crystal & space group & system & functional & remark & only stable charge state [e] \\
\hline
zincblende SiGe & - & arsenic–boron complex (As_Si–B_Ge), an ordered alloy & HSE & shallow levels aren't counted & 0 \\
bixbyite In2O3 & Ia-3 & W on In's site & HSE & shallow levels aren't counted & 3 \\
zincblende aluminium arsenide & - & carbon–tellurium complex (C_As–Te_As) & HSE & shallow levels aren't counted & 0 \\
wurtzite ZnO & P63mc & Cl on O's site next to S on O's site & HSE & shallow levels aren't counted & 1 \\